Simulation summary

## monoclinic Fe2TeS3 (Pm, monoclinic)
r2SCAN meta-GGA results
elastic stiffness constant C11: 112 GPa
elastic stiffness constant C12: 36.3 GPa
elastic stiffness constant C13: 41.6 GPa
elastic stiffness constant C22: 101 GPa
elastic stiffness constant C23: 31.9 GPa
elastic stiffness constant C33: 122 GPa

## monoclinic SrAlTaO5 (C2/c, monoclinic)
r2SCAN meta-GGA results
elastic stiffness constant C11: 190 GPa
elastic stiffness constant C12: 75.5 GPa
elastic stiffness constant C13: 75.6 GPa
elastic stiffness constant C22: 295 GPa
elastic stiffness constant C23: 90.6 GPa
elastic stiffness constant C33: 250 GPa

## monoclinic potassium tetratitanate (K2Ti4O9) (C2/m, monoclinic)
r2SCAN meta-GGA results
elastic stiffness constant C46: -7.9 GPa

## orthorhombic BaMgIn (Pnma, orthorhombic)
r2SCAN meta-GGA results
elastic stiffness constant C11: 57.9 GPa
elastic stiffness constant C12: 14.9 GPa
elastic stiffness constant C13: 20.9 GPa
elastic stiffness constant C22: 54.9 GPa
elastic stiffness constant C23: 19.5 GPa
elastic stiffness constant C33: 29.6 GPa

## SrYAgTe2S (Cmcm)
r2SCAN+rVV10 results
elastic stiffness constant C44: 27.4 GPa
elastic stiffness constant C55: 24.9 GPa
elastic stiffness constant C66: 35.0 GPa

## orthorhombic MnCo2Sn3 (Cmmm, orthorhombic)
r2SCAN meta-GGA results
elastic stiffness constant C11: 184 GPa
elastic stiffness constant C12: 68.7 GPa
elastic stiffness constant C13: 46.6 GPa
elastic stiffness constant C22: 192 GPa
elastic stiffness constant C23: 43.4 GPa
elastic stiffness constant C33: 195 GPa

## monoclinic ZrTaTe4 (C2/m, monoclinic)
r2SCAN+rVV10 results
elastic stiffness constant C46: -11.0 GPa

## orthorhombic Co3Ge (Cmcm, orthorhombic)
r2SCAN meta-GGA results
elastic stiffness constant C11: 262 GPa
elastic stiffness constant C12: 188 GPa
elastic stiffness constant C13: 195 GPa
elastic stiffness constant C22: 274 GPa
elastic stiffness constant C23: 83.4 GPa
elastic stiffness constant C33: 314 GPa